First-principles data

At the revTPSS level, tetragonal CeC2 (I4/mmm) shows a unit-cell volume (6 atoms) of 88.14 Å³ and a volume per atom of 14.69 Å³.
According to DFT (PBEsol), BaMgGe (Pnma) has a unit-cell volume (Z = 4) of 330.6 Å³.
At the DFT (r2SCAN) level, NiCoPd3Al (P-6m2) shows a unit-cell volume (6 atoms) of 81.85 Å³ and a volume per atom of 13.64 Å³.
According to MACE-MPA-0 (machine-learned potential), MgZnPbSnTe4 (P2/m) has a unit-cell volume (Z = 1) of 236.5 Å³.
According to optB88-vdW, WTiGe2 (P-6m2) has a unit-cell volume of 65.49 Å³ and a number of formula units Z of 1.
According to DFT (r2SCAN), Mg3MoN4 (I-43m) has a unit-cell volume of 646.4 Å³, a number of formula units Z of 8 and a volume per atom of 10.10 Å³.
At the DFT (r2SCAN) level, AgAu3Cu2Ga4 (Amm2) shows a unit-cell volume (Z = 2) of 319.5 Å³.
At the MACE-MPA-0 (machine-learned potential) level, Cr (Im-3m) shows a unit-cell volume (2 atoms) of 23.52 Å³ and a volume per atom of 11.76 Å³.
At the DFT (PBE) level, NiGeP2 (Immm) shows a unit-cell volume of 511.7 Å³ and a number of atoms in the cell of 32.
According to r2SCAN+D3(BJ)-ATM, Mg2Cd2Sn2Se5S (Cm) has a unit-cell volume (24 atoms) of 550.2 Å³.
According to DFT (r2SCAN), PtCu2 (P-3m1) has a unit-cell volume of 78.19 Å³, a number of atoms in the cell of 6 and a volume per atom of 13.03 Å³.
According to HISS, MgV2Te4 (C2/m) has a unit-cell volume (Z = 2) of 373.3 Å³.
According to DFT (r2SCAN), Ag5Ba2YS6 (C2/m) has a unit-cell volume of 651.8 Å³, a number of atoms in the cell of 28 and a volume per atom of 23.28 Å³.
At the rVV10 level, La2SnCl2 (R-3m) shows a unit-cell volume (hexagonal axes, Z = 3) of 490.0 Å³.
According to TM, Ta3Ir4Al (P4/mmm) has a unit-cell volume of 120.9 Å³ and a number of atoms in the cell of 8.
According to r2SCAN+rVV10, W2TiMoSe8 (P3m1) has a unit-cell volume of 252.1 Å³ and a number of atoms in the cell of 12.
At the r2SCAN+rVV10 level, Pb7LaGdTh7Cl48 (P3) shows a unit-cell volume of 1982 Å³ and a number of atoms in the cell of 64.
At the DFT (r2SCAN) level, Zr5RuFe4 (P4/mmm) (remark: doubtful) shows a unit-cell volume of 167.7 Å³ and a number of formula units Z of 1.
At the DFT (PBEsol) level, Li2PbSnCl6 (R3) shows a unit-cell volume (hexagonal axes, Z = 3) of 715.8 Å³.
According to DFT (PBEsol), MoP (P63/mmc) has a unit-cell volume of 112.9 Å³ and a number of atoms in the cell of 8.
At the DFT (r2SCAN) level, CdGaAlTe4 (I-4) shows a unit-cell volume (Z = 2) of 457.2 Å³.
At the SevenNet-0 (machine-learned potential) level, Ag4Bi3SbO4S4 (I4mm) shows a unit-cell volume of 578.9 Å³ and a number of formula units Z of 2.
According to DFT (PBE), WTaAl10 (P312) has a unit-cell volume of 190.5 Å³ and a number of atoms in the cell of 12.
At the DFT (PBEsol) level, BaSr2In3Sn3H3 (R3) shows a unit-cell volume (hexagonal axes, Z = 3) of 876.3 Å³.